DFT results

r²SCAN+rVV10 predicts that Cu3NbTe3S (R3m) has a Te 5p electron count per atom (filled states) of 4.4, a centre of gravity of the occupied Te 5p states with respect to the top of the valence band of -3.04 eV, a S 3p electron count per atom (filled states) of 4.6 and a centre of gravity of the occupied S 3p states with respect to the top of the valence band of -4.19 eV.

r²SCAN gives ScNiRu (Imma) an elastic stiffness constant C11 of 245 GPa, an elastic stiffness constant C12 of 134 GPa, an elastic stiffness constant C13 of 131 GPa, an elastic stiffness constant C22 of 302 GPa, an elastic stiffness constant C23 of 157 GPa and an elastic stiffness constant C33 of 234 GPa.

r²SCAN predicts that FePd2Pt5 (I4/mmm) has an orbital-resolved DOS at E_F for Fe 3d (eV⁻¹ per Fe atom) of 0.30, an orbital-resolved DOS at E_F for Pd 4d (eV⁻¹ per Pd atom) of 0.78 and an orbital-resolved DOS at E_F for Pt 5d (eV⁻¹ per Pt atom) of 0.77.

EAM (force field) gives Ti₂Ni (I4/mmm) (+2.4% biaxial strain parallel to (001), zero out-of-plane strain) a lowest q = 0 optical phonon frequency ν_opt (minus sign if imaginary) of 194.0 cm-1.